DFT results

Q: What does r2SCAN+rVV10 give for amorphous Si35Ba33Al32 oxynitride with 24% N (remark: a learned potential made the glass)?
A: The vibrational entropy at room temperature is 2.25 k_B per atom and the energy of zero-point motion is 83.6 meV atom⁻¹.

Q: What does r2SCAN+rVV10 give for amorphous Ti45Hf31W15Ta9 oxide (remark: a learned potential made the glass)?
A: The vibrational entropy at room temperature is 2.33 k_B per atom and the energy of zero-point motion is 72.4 meV atom⁻¹.